Task: estimate the r2SCAN result for CuZnGaSe3 (Cm).
Answer: magnetic moment per atom 0.00 μB/atom

Q: What does r2SCAN give for Sr6Ru3O14 (P3)?
A: The magnetic moment per atom is 0.00 μB/atom.

Task: estimate the r2SCAN+rVV10 result for KSrP (P4/nmm).
Answer: magnetic moment per atom 0.00 μB/atom

Task: estimate the r2SCAN result for Mn2RhB2 (Cmmm).
Answer: magnetic moment per atom 1.33 μB/atom

Q: What does r2SCAN give for Zr8Fe2Rh (C2/m)?
A: The magnetic moment per atom is 0.00 μB/atom.

Task: estimate the r2SCAN result for FeAl2Se3S (P1).
Answer: magnetic moment per atom 0.00 μB/atom

Q: What does LDA give for Nb2MoCo (P4/mmm) (under uniaxial strain of +3.6% in the [001] direction, other dimensions fixed)?
A: The magnetic moment per atom is 0.00 μB/atom.

Q: What does r2SCAN give for K3Sr5ThF17 (Pm)?
A: The magnetic moment per atom is 0.00 μB/atom.

Q: What does r2SCAN+rVV10 give for MgAl2Se4 (Pnma)?
A: The magnetic moment per atom is 0.00 μB/atom.

Task: estimate the r2SCAN+rVV10 result for SrCu2Al3 (Cmcm).
Answer: magnetic moment per atom 0.00 μB/atom

Q: What does r2SCAN give for Fe2CoGa (F-43m)?
A: The magnetic moment per atom is 1.60 μB/atom.
Experiment gives Fe2CoGa (L2_1, Fm-3m) a saturation moment per atom of 1.27 μB.

Task: estimate the r2SCAN+rVV10 result for CrSbS3 (chromium antimony trisulfide) (Pnma).
Answer: magnetic moment per atom 0.60 μB/atom

Task: estimate the r2SCAN result for Nb2MnRh9 (P4/mmm).
Answer: magnetic moment per atom 0.29 μB/atom

Task: estimate the r2SCAN result for In6ReO12 (R-3).
Answer: magnetic moment per atom 0.00 μB/atom

Task: estimate the HSE06+D3(BJ) result for VOCl (vanadium(III) oxychloride) (Pmmn).
Answer: magnetic moment per atom 0.67 μB/atom

Q: What does r2SCAN give for ordered Sc0.125Al0.875N (P3m1)?
A: The magnetic moment per atom is 0.00 μB/atom.

Q: What does PBEsol give for FeMnPt3Ni4 (Imm2)?
A: The magnetic moment per atom is 0.96 μB/atom.

Task: estimate the r2SCAN result for Li6O2(O2) (P21/c).
Answer: magnetic moment per atom 0.00 μB/atom

Task: estimate the r2SCAN result for Cs2Mo3As3 (P-6m2).
Answer: magnetic moment per atom 0.00 μB/atom

Task: estimate the r2SCAN+rVV10 result for CdBeTe2 (Pna21).
Answer: magnetic moment per atom 0.00 μB/atom

Task: estimate the HSEsol result for LiVC2O6 (R-3).
Answer: magnetic moment per atom 0.20 μB/atom

Q: What does r2SCAN give for EuMgAg5 (I-4m2)?
A: The magnetic moment per atom is 1.03 μB/atom.

Q: What does r2SCAN give for Ca3Zr2O7 (I4/mmm)?
A: The magnetic moment per atom is 0.00 μB/atom.

Q: What does r2SCAN+rVV10 give for NiTiTe4 (P2/m)?
A: The magnetic moment per atom is 0.00 μB/atom.